Calculated properties

| crystal | symmetry | method | effective longitudinal optical phonon frequency [meV] |
|---|---|---|---|
| MgCd$_{2}$Te$_{3}$ | Cc, No. 9 | r2SCAN+rVV10 and r2SCAN | 23 |
| Ag$_{2}$BeSiTe$_{4}$ | I-4, No. 82 | r2SCAN+rVV10 and r2SCAN | 27 |
| Cu$_{3}$ScS$_{3}$ | R-3, No. 148 | r2SCAN | 37 |
| Ag$_{3}$NSeO$_{3}$ | R3c, No. 161 | r2SCAN | 30 |
| fersmite (CaNb$_{2}$O$_{6}$) | - | r2SCAN | 74 |
| InPSeS$_{3}$ | P1, No. 1 | r2SCAN+rVV10 and r2SCAN | 26 |